| Formula | Case | Method | Lowest energy found relative to the nearest pair (charge -3, 4.63 Å apart) [eV] | Lowest energy found relative to the nearest pair (charge -3, 4.94 Å apart) [eV] |
|---|---|---|---|---|
| baddeleyite (ZrO$_2$) | C–Ga complex (C$_{\mathrm{O}}$–Ga$_{\mathrm{Zr}}$) | r²SCAN | 0.40 | 0.44 |